{"formula": "MgPdAgAu", "sg": "F-43m", "case": "197Au Mössbauer spectrum", "xc": "r2SCAN", "Au quadrupole splitting [mm/s]": 0.00}